Cr1 F6 Fe1 Li1 (C2/c) was studied in PBE+U, where its unit cell volume (36 atoms) equals 412.6 Å³.
Within r2SCAN+rVV10, As1 Mo3 Te3 (P63/m) is found to have a unit cell volume of 310.4 Å³ and a number of formula units Z of 2.
ceria (CeO2) (Fm-3m) was studied in DFT-PBEsol, where its unit cell volume (Z = 4) equals 157.3 Å³ and its volume per atom equals 13.11 Å³.
Within LAK, Ge5Si3 (R3m) is found to have a unit cell volume (hexagonal axes, 24 atoms) of 543.3 Å³.
Within MACE-MPA-0 (machine-learned potential), N4 V1 Zn4 (P-43m) is found to have a unit cell volume (Z = 1) of 106.8 Å³.
Within DFT (r2SCAN), Cs4 O10 Pu3 (Amm2) is found to have a unit cell volume of 1258 Å³ and a number of atoms in the cell of 68.
F1 I1 Rb1 (I4/mmm) was studied in DFT-PBEsol, where its unit cell volume (Z = 4) equals 356.1 Å³ and its volume per atom equals 29.68 Å³.
Cr3 In1 (Pm-3n) was studied in WC, where its unit cell volume (8 atoms) equals 106.3 Å³.
AgSbSe2 (silver antimony selenide) (P4/mmm) was studied in PET-OMat-S (machine-learned potential), where its unit cell volume equals 96.35 Å³, its number of formula units Z equals 1 and its volume per atom equals 24.09 Å³.
Na2 O1 Sb2 Sc2 (I4/mmm) was studied in r2SCAN+rVV10, where its unit cell volume equals 311.4 Å³ and its number of atoms in the cell equals 14.
Within DFT (r2SCAN), Mn5 Sn6 (Immm) (remark: not the ground state; doubtful: it relaxed to a cell whose proportions differ from the given one's by over 8%) is found to have a unit cell volume of 467.8 Å³ and a number of formula units Z of 2.
Within r2SCAN+rVV10, B4 Zr3 (Immm) is found to have a unit cell volume of 169.0 Å³ and a number of formula units Z of 2.
Within DFT (r2SCAN), Li4 N6 Sn2 Sr3 (C2/m) is found to have a unit cell volume of 435.0 Å³, a number of atoms in the cell of 30 and a volume per atom of 14.50 Å³.
Ni1 V1 Zn2 (P4/mmm) was studied in DFT (r2SCAN), where its unit cell volume equals 51.20 Å³, its number of atoms in the cell equals 4 and its volume per atom equals 12.80 Å³.
Ni2 Sb2 Zn1 Zr1 (I-42d) was studied in DFT-PBE, where its unit cell volume equals 448.8 Å³ and its number of atoms in the cell equals 24.
zincblende Si0.5Ge0.5 was studied in revTPSS, where its unit cell volume equals 172.3 Å³ and its number of atoms in the cell equals 8.
ScTaO4 (scandium tantalate) (P-4m2) was studied in PET-MAD-S 1.6 (machine-learned potential), where its unit cell volume (Z = 1) equals 63.10 Å³.
Within MACE-MPA-0 (machine-learned potential), Ni1 Pt1 Si2 (Pmc21) is found to have a unit cell volume of 109.7 Å³ and a number of formula units Z of 2.
Ba1 Ca4 Sn4 Sr3 (Pm) was studied in DFT (r2SCAN), where its unit cell volume equals 430.4 Å³ and its number of formula units Z equals 1.
Al5 Li1 (Cmcm) was studied in optB86b-vdW, where its unit cell volume equals 395.5 Å³, its number of atoms in the cell equals 24 and its volume per atom equals 16.48 Å³.
Within HISS+SOC, Y4PtCu3 (Pmm2) is found to have a unit cell volume of 177.4 Å³ and a number of atoms in the cell of 8.
Within DFT (r2SCAN), Ga1 Mo4 S8 (F-43m) is found to have a unit cell volume (52 atoms) of 938.1 Å³.
La2 O6 Se1 (C2/c) was studied in MACE-MPA-0+D3(BJ) (machine-learned potential), where its unit cell volume (Z = 4) equals 516.1 Å³.
Within DFT (r2SCAN), Bi1 Cu2 O2 Se2 Y1 (P4mm) is found to have a unit cell volume of 134.5 Å³ and a number of formula units Z of 1.
Within DFT (r2SCAN), La3 O3 S1 (R-3) is found to have a unit cell volume (hexagonal axes) of 883.1 Å³, a number of formula units Z of 6 and a volume per atom of 21.03 Å³.
Sn2SeTe (R-3m) was studied in SCAN, where its unit cell volume (hexagonal axes) equals 352.8 Å³ and its number of atoms in the cell equals 12.
La1 N1 Pt1 (P42/mmc) was studied in MACE-MPA-0 (machine-learned potential), where its unit cell volume equals 111.0 Å³ and its number of atoms in the cell equals 6.
Within DFT (r2SCAN), NaLi2AcP2 (P-3m1) is found to have a unit cell volume of 121.6 Å³ and a number of atoms in the cell of 6.
Within DFT-PBEsol, C1 N1 Nb2 (P4/mmm) is found to have a unit cell volume of 42.97 Å³, a number of formula units Z of 1 and a volume per atom of 10.74 Å³.
Within mBEEF, ZrIrGa5 (P4/mmm) is found to have a unit cell volume (7 atoms) of 117.5 Å³.
Within DFT-PBEsol, ZrTa5C6 (Cmmm) is found to have a unit cell volume (Z = 2) of 269.1 Å³.
Ru2InSn (P4/mmm) was studied in PET-OMAD-S (machine-learned potential), where its unit cell volume equals 64.73 Å³ and its number of atoms in the cell equals 4.